Computed values

Q: What does r2SCAN+U give for LiCoGeO₄ (Imma)?
A: The average Bader volume per Li atom is 3.0 Å3, the average Bader volume per Co atom is 7.3 Å3, the average Bader volume per Ge atom is 6.2 Å3 and the average Bader volume per O atom is 12.2 Å3.

Q: What does r2SCAN+U give for GaCr(BO₃)₂ (R3̄) (at 300 K)?
A: The cutoff frequency for 50% of the phonon heat transport is 118 cm⁻¹ and the cutoff frequency for 90% of the phonon heat transport is 281 cm⁻¹.

Task: estimate the r²SCAN result for NaCdZnAlS₄ (I4̄).
Answer: clamped-ion permittivity ε_∞ computed with the r2SCAN functional 4.59

Task: estimate the r²SCAN result for Li2UGeSe4 (P2/m).
Answer: EFG V_zz (Ge) 1.33 ×10²¹ V/m², (V_xx − V_yy)/V_zz at the Ge site 0.43, unsigned quadrupole coupling constant (QCC) of Ge 6.29 MHz and highest NQR transition frequency for Ge 1.03 MHz

Task: estimate the r2SCAN+U result for CeIn₃Cl₆ (P2₁/c).
Answer: energy above hull (E_hull) 41 meV atom⁻¹ and density 3.54 g/cc

Task: estimate the r²SCAN result for Mn₃Co₃Ge₂P (P6̄2m).
Answer: formation energy from the elements -0.37 eV/atom

Task: estimate the r2SCAN+rVV10 result for the (110) surface of Nb4SiTe4 (Pbam) (ending in Te over Te, Te, Te, Te and 2 Nb).
Answer: WF 5.02 eV

Task: estimate the r2SCAN with HSE06 band edges result for a missing Sc atom in K₄Er₃ScO₈ (R3̄m).
Answer: ZPL of the conduction-band-to-defect transition (initial charge state -2) 3.40 eV, Franck–Condon relaxation energy on electron trapping by the -2 charge state 1.11 eV, mean phonon energy E_ph for capture of an electron by the -2 charge state 40 meV, lower bound on the Huang–Rhys factor S for electron capture in charge state -2 27.4, classical activation energy for non-radiative electron capture by a centre of charge -2 1.18 eV and emission maximum assuming radiative electron capture by a center of charge -2 2.29 eV

Q: What does r2SCAN+rVV10 with HSE06 band edges give for Fe on Zn's site in CdZnTe2 (P3m1)?
A: The E_ZPL (hole capture, initial charge -1) is 1.42 eV, the relaxation energy E_rel (hole capture, initial charge -1) is 0.15 eV, the mean phonon energy ħω for hole capture at q = -1 is 14 meV, the Huang–Rhys factor S (lower bound, hole capture, q = -1) is 10.5, the classical hole capture barrier (q = -1) is 2.70 eV and the luminescence band maximum for radiative capture of a hole by the defect with charge -1 is 1.27 eV.

Q: What does r²SCAN give for LiMg₂NS (P4/mmm)?
A: The hole effective mass (harmonic mean over directions) is 0.605 mₑ and the median optical excitation energy is 6.626 eV.

Q: What does r2SCAN+U give for CuBeO₂ (P4₁2₁2)?
A: The total magnetic moment per atom is 0.25 Bohr magnetons per atom.

Q: What does r2SCAN+rVV10 give for NaZn₂InTe₄ (I4̄2m)?
A: The density is 4.99 g/cc, the energy above the lowest-energy combination of other phases is 59 meV atom⁻¹ and the cohesion energy is 2.72 eV/atom.

Task: estimate the r²SCAN result for BaMgIrSi (P4/nmm).
Answer: hyperbolic bandwidth 0.00 eV and average interband contribution to Im(ε) in the 800–2500 nm range 23

Task: estimate the WC result for Ni₂AgPb (I4/mmm).
Answer: D(E) averaged from about 0.4 eV below to about 0.4 eV above E_F 0.637 states/eV per atom

Q: What does RPA+ on r2SCAN's orbitals give for Sbᵢ diffusion in wurtzite GaN (charge state -1) (remark: In r2SCAN a form with the displaced host atom further from the guest, or the host further rearranged, lies up to 0.3 eV below the lowest compact form; this method missed its lab check)?
A: The migration barrier in the (0 0 1) plane is 2.00 eV.

Task: estimate the r²SCAN result for PdPt₃B₂ (Pm).
Answer: shear modulus 56.9 GPa, E-modulus 157 GPa, negative ratio of transverse to axial strain 0.38, density 15.2 g/cc, bulk modulus under hydrostatic loading 221 GPa and A^U 1.4